Crystal & Space group & Case & Theory & Remark & Result & lab value \\
\hline
Pd$_{4}$Ga$_{3}$Si & R3 & - & DFT-r2SCAN & metallic, and in good metals electrons carry most of the heat & ratio of bulk to shear moduli (K/G) 2.39; v$_{l}$ 4.91 km/s; transverse speed of sound 2.55 km/s; v$_{m}$ 2.85 km/s; Debye temperature 348 K; glass limit of κ$_{lat}$ 0.93 W/(m·K) & - \\
B1 BaSe & - & - & r²SCAN+rVV10 & - & Ba phonon band center 87 cm^-1; Se phonon band center 109 cm^-1 & - \\
Ta$_{5}$B$_{6}$(010) [Cmmm] deposited on TaB(010) [Cmcm] & - & - & r²SCAN+rVV10 & - & shortest nearest-neighbour distance across the interface 1.85 angstrom & - \\
Ni$_{3}$Te$_{2}$ & Ibam & - & DFT-r2SCAN & - & nickel 3d density of states at the Fermi energy per eV per nickel atom 0.74; tellurium 5s density of states at the Fermi energy per eV per tellurium atom 0.049; tellurium 5p density of states at the Fermi energy per eV per tellurium atom 0.42 & - \\
Hf$_{3}$Te & I$\bar{4}$ & - & DFT-r2SCAN & - & resistivity × MFP, worst axis 67.0 ×10⁻¹⁶ Ω m² & - \\
Ga2GeSe & I-42d & Ge vacancy & DFT-HSE06 & further charges may be stable & ε(+2/0) − E$_{v}$ 0.29 eV; E$_{c}$ − ε(+2/0) 0.91 eV; ε(0/−2) − E$_{v}$ 0.73 eV; E$_{c}$ − ε(0/−2) 0.47 eV & - \\
Fe$_{3}$Ni & R$\bar{3}$m & - & MACE-MPA-0 (machine-learned potential) & - & volume 11.7 Å^3/atom & - \\
Li$_{5}$SbS$_{4}$ & Immm & - & DFT-r2SCAN & - & m*$_{DOS}$ (electrons) 1.1 m₀; effective density of states for electrons at T = 300 K 2.9e+19 cm⁻³; energy separation to the next conduction band 0.26 eV; valence-band hole effective mass 0.53 m₀; hole DOS mass m$_{dh}$ 2.6 m₀; effective density of states in the valence band at 300 K 1e+20 cm⁻³ & - \\
8H-SiC & P6$_{3}$mc & ε_[1$\bar{1}$00] = -3%, uniaxial & r²SCAN+D3(BJ)-ATM & - & lowest ω$_{opt}$(Γ) (< 0 if imaginary) 112.8 cm^-1; direction-averaged optical dielectric constant 6.545; long-wavelength index of refraction (isotropic average) 2.558 & unstrained SiC (3C, F-43m): electronic permittivity = 6.38 (infrared transmission); unstrained SiC (phase not stated): refractive index = 2.654 \\
CuPtAsO$_{6}$ & C2/c & - & r²SCAN+U & - & N(E$_{F}$) with SOC 0.38 per eV per atom & - \\
LiSrAuS$_{2}$ & P2/c & - & DFT-HSE06 & - & calculated E$_{g}$ 3.00 eV & - \\
BaBe2MnCl8 & R-3 & - & r²SCAN+U & - & formation energy relative to the convex hull 24 meV/atom; calculated density 3.06 g/cm^3 & - \\
Hg24Zn7ReSe32 & I-42m & - & r²SCAN+rVV10 & - & formation energy per atom -0.32 eV per atom & - \\
Rb$_{2}$Li$_{2}$SiO$_{4}$ & P$\bar{1}$ & absolute temperature 300 K & DFT-r2SCAN & - & a-axis lattice thermal conductivity 1.5 W/(m·K); b-axis lattice thermal conductivity 1.4 W/(m·K); c-axis lattice thermal conductivity 1.1 W/(m·K) & - \\
amorphous Sc$_{0.7}$Tm$_{0.3}$O$_{1.5}$ on 4H-SiC & - & - & r²SCAN with hybrid band edges & a learned potential made the glass; 4f levels left out & ΔE$_{v}$ (semiconductor relative to the insulator) 2.378 eV & - \\
Ti6PtIn & Pm-3 & - & optB88-vdW & - & calculated E$_{g}$ 0.00 eV & - \\